Computed values

According to CHGNet 0.3.0 (machine-learned potential), tetragonal molybdenum dioxide has a unit cell volume of 73.21 Å³ and a number of atoms in the cell of 6.
At the r2SCAN meta-GGA level, IrTaO4 (P2/c, no. 13) shows a volume of the unit cell (Z = 2) of 133.8 Å³ and a volume per atom of 11.15 Å³.
According to r2SCAN meta-GGA, MgB2O4 (P21) has a unit cell volume (Z = 2) of 115.6 Å³.
At the PET-OMAD-S (machine-learned potential) level, Cd2Pt2SiGe (Pmc21, no. 26) (remark: doubtful: it relaxed to a cell whose proportions differ from the given one's by over 8%) shows a unit cell volume (12 atoms) of 203.4 Å³.
According to PET-OMat-S (machine-learned potential), Cs2S3 (dicesium trisulfide) (Cmc21, no. 36) has a conventional cell volume of 739.4 Å³ and a number of atoms in the cell of 20.
According to r2SCAN meta-GGA, Cu2CdSiSTeSe2 (Cm, no. 8) has a unit cell volume of 364.9 Å³, a number of atoms in the cell of 16 and a volume per atom of 22.81 Å³.
At the MACE-MPA-0 (machine-learned potential) level, AgGaSO5 (C2/c, no. 15) shows a conventional cell volume of 399.3 Å³ and a number of atoms in the cell of 32.
At the r2SCAN meta-GGA level, Nb6InAl (F4132, no. 210) shows a cell volume V of 1161 Å³ and a number of atoms in the cell of 64.
According to PET-OMat-S (machine-learned potential), Gd2S3-type yttrium oxide has a unit cell volume (Z = 4) of 260.5 Å³.
According to r²SCAN+D3(BJ), GaB3P4 (P-43m, no. 215) has a conventional cell volume of 109.0 Å³ and a number of atoms in the cell of 8.
At the DFT-LDA level, Ag (silver) shows a volume of the unit cell (4 atoms) of 65.21 Å³ and a volume per atom of 16.30 Å³.
According to GGA-PBEsol, arsenopyrite-type iridium pernitride has a volume of the unit cell of 108.2 Å³ and a number of atoms in the cell of 12.